PdCs2I6 in I4/mmm, No. 139 | HSE06 hybrid DFT | computed electronic band gap 1.03 eV
CaSrS2 in R-3m, No. 166 | HSE06 hybrid DFT | computed electronic band gap 3.41 eV